{"compound": "Nb2Co7", "space_group": "Fmmm", "system": "at 300 K", "method": "DFT (r2SCAN)", "remark": "metallic, and in good metals electrons carry most of the heat; the lattice part leaves out scattering by electrons, so may be too high", "lattice thermal conductivity (k_L) [W/mK]": 11, "isotope-pure lattice thermal conductivity (LTC) [W/mK]": 11, "lattice thermal conductivity at a grain size of 100 nm [W/mK]": 7.8, "phononic thermal diffusivity [mm²/s]": 3.3, "heat capacity at constant volume (C_v) [MJ/(m³ K)]": 3.14, "heat-capacity-weighted phonon–phonon linewidth in per cent of frequency": 0.63}
{"compound": "SrAlTaO5", "space_group": "C2/c", "system": "at 300 K", "method": "DFT (r2SCAN)", "lattice thermal conductivity (k_L) [W/mK]": 4.5, "isotope-pure lattice thermal conductivity (LTC) [W/mK]": 4.5, "lattice thermal conductivity at a grain size of 100 nm [W/mK]": 3.2, "phononic thermal diffusivity [mm²/s]": 1.9, "heat capacity at constant volume (C_v) [MJ/(m³ K)]": 2.30, "heat-capacity-weighted phonon–phonon linewidth in per cent of frequency": 2.3}
{"compound": "LaMnOSe2", "space_group": "C2/m", "system": "at 600 K", "method": "DFT (r2SCAN)", "remark": "metallic, and in good metals electrons carry most of the heat; the lattice part leaves out scattering by electrons, so may be too high", "lattice thermal conductivity (k_L) [W/mK]": 1.7, "isotope-pure lattice thermal conductivity (LTC) [W/mK]": 1.7, "lattice thermal conductivity at a grain size of 100 nm [W/mK]": 1.5, "phononic thermal diffusivity [mm²/s]": 0.81, "heat capacity at constant volume (C_v) [MJ/(m³ K)]": 2.07, "heat-capacity-weighted phonon–phonon linewidth in per cent of frequency": 5.4}
{"compound": "Ca3TeS2", "space_group": "P-3m1", "system": "at 300 K", "method": "r2SCAN+rVV10", "lattice thermal conductivity (k_L) [W/mK]": 6.6, "isotope-pure lattice thermal conductivity (LTC) [W/mK]": 6.9, "lattice thermal conductivity at a grain size of 100 nm [W/mK]": 4.5, "phononic thermal diffusivity [mm²/s]": 4.3, "heat capacity at constant volume (C_v) [MJ/(m³ K)]": 1.52, "heat-capacity-weighted phonon–phonon linewidth in per cent of frequency": 0.99}